First-principles data

We ran r²SCAN on Sr2PdSnO6 (strontium palladium tin oxide) (P2_1/c, monoclinic) and found that its distance to the convex hull is 31 meV per atom, its cohesive energy (E_coh) is 4.82 eV/atom, its mass density is 6.46 g cm⁻³ and its ΔE_f with SOC is -2.024 eV/atom.

When C42H18F8O4 (P-1, triclinic) is calculated with r²SCAN+rVV10, the distance to the convex hull is 314 meV per atom, the cohesive energy (E_coh) is 5.60 eV/atom and the mass density is 1.71 g cm⁻³.

When RbO3 (rubidium oxide) (P2_1/c, monoclinic) is calculated with r²SCAN, the distance to the convex hull is 42 meV per atom, the cohesive energy (E_coh) is 2.98 eV/atom and the mass density is 3.13 g cm⁻³.

We ran r²SCAN+rVV10 on K2SbCl5 (P21/c) and found that its distance to the convex hull is 0.0 meV per atom, its cohesive energy (E_coh) is 3.14 eV/atom, its mass density is 2.81 g cm⁻³ and its ΔE_f with SOC is -1.732 eV/atom.

We ran r²SCAN+rVV10 on SmOI (P4/nmm, tetragonal) (remark: 4f levels left out) and found that its distance to the convex hull is 0.0 meV per atom, its mass density is 6.60 g cm⁻³ and its ΔE_f with SOC is -3.014 eV/atom.

When Tl2AgAl3F12 (thallium silver aluminum fluoride) (R-3m, rhombohedral) is calculated with r²SCAN, the distance to the convex hull is 0.0 meV per atom, the cohesive energy (E_coh) is 4.75 eV/atom, the mass density is 5.49 g cm⁻³ and the ΔE_f with SOC is -3.152 eV/atom.

When CoZnSr2O2Se2 (P3m1, trigonal) is calculated with r²SCAN, the distance to the convex hull is 15 meV per atom, the cohesive energy (E_coh) is 4.45 eV/atom and the mass density is 4.99 g cm⁻³.

When MgMn5CrP6O24 (P1, triclinic) is calculated with r²SCAN+U, the distance to the convex hull is 47 meV per atom and the mass density is 3.41 g cm⁻³.